Compound; Symmetry; Method; Volume of the conventional unit cell [Å³]; Number of formula units Z
monoclinic VNbO₅; Cm; PBE+U; 189.1; 2